GGA-PBEsol gives MgSn<sub>2</sub>As<sub>2</sub> (Cmc2<sub>1</sub>, orthorhombic) a conventional cell volume (20 atoms) of 483.2 Å³.

GGA-PBEsol gives InAl<sub>3</sub>Sb<sub>2</sub>As<sub>2</sub> (R3m, rhombohedral) a unit cell volume (hexagonal axes, 24 atoms) of 654.7 Å³.

LDA gives Ir<sub>4</sub>Ga<sub>3</sub>Zn (P4/mmm, tetragonal) a conventional cell volume of 107.4 Å³ and a number of atoms in the cell of 8.

GGA-PBEsol gives NbPd6Cu (Amm2) a cell volume V (Z = 6) of 692.6 Å³.

GGA-PBEsol predicts that NpAs<sub>2</sub> (P4/nmm, tetragonal) has a cell volume V of 120.8 Å³, a number of atoms in the cell of 6 and a volume per atom of 20.14 Å³.

PET-OMat-S (machine-learned potential) gives Ga<sub>5</sub>AlN<sub>2</sub>P<sub>4</sub> (P3m1, trigonal) a unit cell volume (12 atoms) of 212.8 Å³ and a volume per atom of 17.73 Å³.

PET-OMat-S (machine-learned potential) gives Mg<sub>2</sub>Cd<sub>2</sub>SeTe<sub>3</sub> (Amm2, orthorhombic) a volume of the conventional unit cell of 536.9 Å³, a number of formula units Z of 2 and a volume per atom of 33.55 Å³.

r²SCAN predicts that scheelite-type LuVO<sub>4</sub> has a cell volume (24 atoms) of 273.0 Å³.

GGA-PBEsol gives KNa<sub>2</sub>H<sub>3</sub>Cl<sub>6</sub> (C2/m, monoclinic) a conventional cell volume (Z = 2) of 603.6 Å³.

GGA-PBEsol predicts that Ac<sub>2</sub>SeSH<sub>2</sub> (C2/m, monoclinic) has a volume of the conventional unit cell of 243.1 Å³ and a number of atoms in the cell of 12.

SevenNet-l3i5 (machine-learned potential) predicts that α-quartz SiO2 (P3221) has a unit cell volume of 120.7 Å³, a number of formula units Z of 3 and a volume per atom of 13.42 Å³.

SevenNet-l3i5 (machine-learned potential) gives Pd<sub>3</sub>Cd (Pm-3m, cubic) a volume of the unit cell (4 atoms) of 65.89 Å³.

r²SCAN gives Hg<sub>2</sub>Mo<sub>2</sub>O<sub>7</sub> (P-1, triclinic) a volume of the conventional unit cell (22 atoms) of 361.0 Å³ and a volume per atom of 16.41 Å³.

MACE-MPA-0 (machine-learned potential) predicts that Ca<sub>3</sub>Zr<sub>2</sub>S<sub>4</sub>Te<sub>3</sub> (I4mm, tetragonal) has a unit cell volume of 711.4 Å³ and a number of formula units Z of 2.

r2SCAN+D3(BJ) gives CH<sub>3</sub>Cl (Cmc2<sub>1</sub>, orthorhombic) a unit cell volume of 228.4 Å³ and a number of formula units Z of 4.

GGA-PBE gives CrAsS<sub>8</sub> (P1, triclinic) a unit cell volume of 610.4 Å³ and a number of atoms in the cell of 20.

r2SCAN+D4 gives delta-GaSe a unit-cell volume of 394.9 Å³ and a number of atoms in the cell of 16.

r²SCAN gives RuSi<sub>2</sub>P<sub>2</sub> (Cc, monoclinic) a unit cell volume (20 atoms) of 320.0 Å³ and a volume per atom of 16.00 Å³.

PET-OMAD-S (machine-learned potential) gives SrPbF<sub>4</sub> (P4/mmm, tetragonal) a conventional cell volume (6 atoms) of 99.12 Å³.

GGA-PBEsol predicts that CsCl-type ScPt has a cell volume V of 34.73 Å³ and a number of atoms in the cell of 2.

WC gives HfSn (Pm-3m, cubic) a volume of the unit cell (2 atoms) of 43.52 Å³.

r²SCAN gives Cd<sub>2</sub>HgSeTe<sub>2</sub> (P1, triclinic) a unit-cell volume of 198.7 Å³ and a number of atoms in the cell of 6.

r²SCAN predicts that Mg<sub>2</sub>Ag<sub>5</sub>Au<sub>5</sub> (C2/m, monoclinic) has a volume of the conventional unit cell of 418.3 Å³ and a number of atoms in the cell of 24.

r²SCAN gives Cs<sub>5</sub>Na<sub>13</sub>(BO<sub>3</sub>)<sub>6</sub> (P1, triclinic) a unit-cell volume (42 atoms) of 596.0 Å³.